{"compound": "MnMgSe₂", "space_group": "Pna2₁", "method": "r²SCAN+rVV10", "compression modulus [GPa]": 53}
{"compound": "ZnAg₂CuY₄", "space_group": "R3̄m", "method": "r2SCAN", "unscreened Drude plasma energy [eV]": 4.40, "energy of the lowest-lying plasmon [eV]": 11.82, "localised surface plasmon Q factor (−ε_1/ε_2) for 633 nm light": 0.28, "absorptance averaged over the solar spectrum in the opaque limit [%]": 42, "visible light transmission (VLT) through a 10 nm film [%]": 45, "hyperbolic window width [eV]": 0.00}
{"compound": "Sr3Cu2O5", "space_group": "Immm", "method": "r2SCAN", "compression modulus [GPa]": 113}
{"compound": "P-3m1 TiTe2(0001) on P-3m1 MgBe2N2(0001)", "method": "r²SCAN+rVV10", "shortest interfacial contact distance [Å]": 3.13, "interfacial dipole shift [eV]": 0.51}
{"compound": "FeSn(PO4)2", "space_group": "P21/m", "method": "r²SCAN+U", "pressure derivative of the highest mode frequency [cm-1/GPa]": 3.8, "Grüneisen parameter γ_i of the highest-wavenumber mode": 0.15, "minimum mode Grüneisen parameter for frequencies at or above 50 cm-1": 0.0, "bulk modulus [GPa]": 48}
{"compound": "MgTe₂O₅", "space_group": "Pbcn", "system": "Cl_O defect, 8d: 0.19, 0.21, 0.18", "method": "r²SCAN with HSE06 band edges", "ZPL for capture of a valence-band hole (initial charge state -1) [eV]": 1.76, "relaxation energy for hole capture in charge state -1 [eV]": 0.93, "⟨ħω⟩ (h⁺ capture, initial q = -1) [meV]": 49, "lower bound to the Huang-Rhys S factor for hole capture at a centre in charge state -1": 19.0, "ΔE_b (classical, nonradiative hole capture, q = -1) [eV]": 0.19, "peak emission energy E_em for hole capture at charge -1 (if radiative) [eV]": 0.83}
{"compound": "CuZn2Ga6", "space_group": "R3", "method": "r2SCAN", "ρλ along the worst axis [×10⁻¹⁶ Ω m²]": 11.5}
{"compound": "WMo2S6", "space_group": "P3m1", "method": "r2SCAN", "NLO coefficient d_powder [pm/V]": 4.45, "max. d_SHG (all polarizations parallel) [pm/V]": 6.49, "Miller's ratio [pm/V]": 0.005}